DFT results

DFT-PBE run on hexagonal titanium diboride, ε_biax = +2% in the (0001) plane finished: DOS within ~0.2 eV of E_F = 0.133 states/eV per atom, Drude plasma energy ħω_p averaged over directions = 3.208 eV, intraband plasma energy for polarisation parallel to the basal plane = 3.236 eV, direction-averaged ρλ = 27.12 10⁻¹⁶ Ω m², ρ_0λ within the basal plane = 26.59 10⁻¹⁶ Ω m², c-axis resistivity scaling figure of merit (ρ_0λ) = 28.24 10⁻¹⁶ Ω m²
r²SCAN+rVV10 run on copper (Cu) finished: DOS within ~0.2 eV of E_F = 0.283 states/eV per atom, average band velocity magnitude at E_F = 11.52 10⁵ m/s
DFT-PBEsol run on B2 ruthenium monosilicide, uniaxial strain ε = -1.5% along [110] (remark: doubtful) finished: DOS within ~0.2 eV of E_F = 0.118 states/eV per atom
DFT-PBE run on tetragonal HfZr₂CN₂ (I4mm, tetragonal) finished: DOS within ~0.2 eV of E_F = 0.248 states/eV per atom
DFT-PBEsol run on trigonal RuMo (P3̄m1, trigonal) finished: DOS within ~0.2 eV of E_F = 0.884 states/eV per atom, average band velocity magnitude at E_F = 4.419 10⁵ m/s, Drude plasma energy ħω_p averaged over directions = 6.630 eV, intraband plasma energy for polarisation parallel to the basal plane = 7.266 eV, direction-averaged ρλ = 6.378 10⁻¹⁶ Ω m², ρ_0λ within the basal plane = 5.311 10⁻¹⁶ Ω m²
PW91 run on A15 Nb₃Sb (remark: doubtful) finished: DOS within ~0.2 eV of E_F = 0.479 states/eV per atom
DFT-PBE run on (100) monoclinic TiVGeSi₃ surface (C2, monoclinic), 8.3 Å thick layer finished: DOS within ~0.2 eV of E_F = 0.651 states/eV per atom
DFT-PBE run on tetragonal TaMo₂ (I4/mmm, tetragonal) finished: DOS within ~0.2 eV of E_F = 0.437 states/eV per atom, average band velocity magnitude at E_F = 7.725 10⁵ m/s
revPBE+D3(BJ) run on trigonal CaSn₂Ge₂ (P3̄m1, trigonal) finished: DOS within ~0.2 eV of E_F = 0.272 states/eV per atom
DFT-PBEsol run on hexagonal NbGa₂ (P6/mmm, hexagonal) finished: DOS within ~0.2 eV of E_F = 0.518 states/eV per atom, average band velocity magnitude at E_F = 4.583 10⁵ m/s, G_VRH = 39.05 GPa, Hill-averaged Young's modulus = 107.4 GPa, elastic stiffness constant C11 = 167.9 GPa, elastic stiffness constant C12 = 148.7 GPa
revPBE run on hcp magnesium (P6₃/mmc, hexagonal) finished: DOS within ~0.2 eV of E_F = 0.436 states/eV per atom
DFT-PBEsol run on cubic Zr₃WN₄ (Pm3̄m, cubic) finished: DOS within ~0.2 eV of E_F = 0.464 states/eV per atom, G_VRH = 147.6 GPa, Hill-averaged Young's modulus = 377.6 GPa, elastic stiffness constant C11 = 592.0 GPa, elastic stiffness constant C12 = 130.6 GPa, elastic stiffness constant C44 = 108.6 GPa
DFT (LDA) run on hexagonal molybdenum phosphide, uniaxial strain ε = +0.75% along [11̄00] finished: DOS within ~0.2 eV of E_F = 0.392 states/eV per atom, average band velocity magnitude at E_F = 6.196 10⁵ m/s, Drude plasma energy ħω_p averaged over directions = 5.542 eV, direction-averaged ρλ = 10.93 10⁻¹⁶ Ω m², strain-induced change in total energy = 0.759 meV/atom, uniaxial stress σ (positive in tension) = 2.288 GPa
DFT (r2SCAN) run on trigonal HfWN (P3m1, trigonal), in the HfWC lattice finished: DOS within ~0.2 eV of E_F = 0.363 states/eV per atom, average band velocity magnitude at E_F = 5.918 10⁵ m/s, Drude plasma energy ħω_p averaged over directions = 5.119 eV, intraband plasma energy for polarisation parallel to the basal plane = 4.705 eV, intraband plasma energy for polarisation parallel to the c axis = 5.859 eV, direction-averaged ρλ = 12.19 10⁻¹⁶ Ω m²
revPBE run on cubic ordered Nb₀.₅Ta₀.₅ (Pm3̄m, cubic) finished: DOS within ~0.2 eV of E_F = 1.516 states/eV per atom, average band velocity magnitude at E_F = 5.212 10⁵ m/s, G_VRH = 49.39 GPa, Hill-averaged Young's modulus = 136.0 GPa, elastic stiffness constant C11 = 255.7 GPa, elastic stiffness constant C12 = 148.8 GPa
rev-vdW-DF2 run on titanium diselenide (TiSe₂), atomically thin sheet, 180°-twisted bilayer with Se directly above non-interfacial Se finished: DOS within ~0.2 eV of E_F = 0.326 states/eV per atom
DFT-PBEsol run on tetragonal TaAl₂ (I4/mmm, tetragonal) finished: DOS within ~0.2 eV of E_F = 0.664 states/eV per atom, average band velocity magnitude at E_F = 5.268 10⁵ m/s
DFT (r2SCAN) run on hexagonal YGa₂ (P6/mmm, hexagonal), ε_biax = +1.2% in the (0001) plane finished: DOS within ~0.2 eV of E_F = 0.405 states/eV per atom, average band velocity magnitude at E_F = 6.530 10⁵ m/s, Drude plasma energy ħω_p averaged over directions = 4.883 eV, intraband plasma energy for polarisation parallel to the basal plane = 5.183 eV, intraband plasma energy for polarisation parallel to the c axis = 4.221 eV, direction-averaged ρλ = 15.10 10⁻¹⁶ Ω m²
DFT-PBEsol run on ZrNbN2 (P-6m2) finished: DOS within ~0.2 eV of E_F = 0.377 states/eV per atom, average band velocity magnitude at E_F = 4.322 10⁵ m/s, Drude plasma energy ħω_p averaged over directions = 4.288 eV, intraband plasma energy for polarisation parallel to the basal plane = 3.577 eV, intraband plasma energy for polarisation parallel to the c axis = 5.439 eV, direction-averaged ρλ = 12.82 10⁻¹⁶ Ω m²
DFT (LDA) run on SrPb (Cmcm), on the lattice of SrSn finished: DOS within ~0.2 eV of E_F = 0.455 states/eV per atom
DFT-PBE run on TaNbC2 (P4/mmm) finished: DOS within ~0.2 eV of E_F = 0.350 states/eV per atom, average band velocity magnitude at E_F = 8.389 10⁵ m/s
DFT (r2SCAN) run on trigonal WTaN₂ (P3m1, trigonal) finished: DOS within ~0.2 eV of E_F = 0.729 states/eV per atom, average band velocity magnitude at E_F = 2.763 10⁵ m/s, Drude plasma energy ħω_p averaged over directions = 4.007 eV, intraband plasma energy for polarisation parallel to the basal plane = 4.333 eV, intraband plasma energy for polarisation parallel to the c axis = 3.258 eV, direction-averaged ρλ = 10.28 10⁻¹⁶ Ω m²
DFT-PBEsol run on tetragonal ordered Ta₀.₅Nb₀.₅P (P4/mmm, tetragonal) finished: DOS within ~0.2 eV of E_F = 0.693 states/eV per atom, G_VRH = 87.63 GPa, Hill-averaged Young's modulus = 228.2 GPa, elastic stiffness constant C11 = 307.7 GPa, elastic stiffness constant C12 = 216.1 GPa, elastic stiffness constant C13 = 51.96 GPa
DFT (LDA) run on Zn2Pb (Fm-3m) finished: DOS within ~0.2 eV of E_F = 0.275 states/eV per atom, average band velocity magnitude at E_F = 10.96 10⁵ m/s, elastic stiffness constant C11 = 43.56 GPa, elastic stiffness constant C12 = 55.15 GPa, elastic stiffness constant C44 = -6.02 GPa
DFT-PBE run on cubic cobalt monoboride (CoB) (Pm3̄m, cubic) finished: DOS within ~0.2 eV of E_F = 0.437 states/eV per atom, average band velocity magnitude at E_F = 2.906 10⁵ m/s
DFT-PBEsol run on cubic Ti₃CdN (Pm3̄m, cubic) finished: DOS within ~0.2 eV of E_F = 0.816 states/eV per atom, G_VRH = 88.83 GPa, Hill-averaged Young's modulus = 227.0 GPa, elastic stiffness constant C11 = 298.6 GPa, elastic stiffness constant C12 = 105.8 GPa, elastic stiffness constant C44 = 84.12 GPa
AM05 run on rhombohedral TiNbC (R3m, rhombohedral) finished: DOS within ~0.2 eV of E_F = 0.746 states/eV per atom, average band velocity magnitude at E_F = 3.278 10⁵ m/s
vdW-DF-cx run on beta-Bi₂Pd, atomically thin sheet, 2-layer slab finished: DOS within ~0.2 eV of E_F = 0.483 states/eV per atom
DFT-PBEsol run on cubic Ta₃AlC (Pm3̄m, cubic) finished: DOS within ~0.2 eV of E_F = 1.307 states/eV per atom, G_VRH = 17.04 GPa, Hill-averaged Young's modulus = 49.85 GPa, elastic stiffness constant C11 = 255.4 GPa, elastic stiffness constant C12 = 203.0 GPa, elastic stiffness constant C44 = 12.68 GPa
LDA (VWN) run on WC-type niobium nitride, ε_biax = -1% in the (112̄0) plane finished: DOS within ~0.2 eV of E_F = 0.125 states/eV per atom
DFT (r2SCAN) run on trigonal TiAl₂ (P3̄m1, trigonal) finished: DOS within ~0.2 eV of E_F = 0.878 states/eV per atom, average band velocity magnitude at E_F = 3.982 10⁵ m/s, Drude plasma energy ħω_p averaged over directions = 5.362 eV, intraband plasma energy for polarisation parallel to the basal plane = 5.780 eV, intraband plasma energy for polarisation parallel to the c axis = 4.409 eV, direction-averaged ρλ = 7.985 10⁻¹⁶ Ω m²
DFT-PBE run on C15 LaRu₂ finished: DOS within ~0.2 eV of E_F = 1.329 states/eV per atom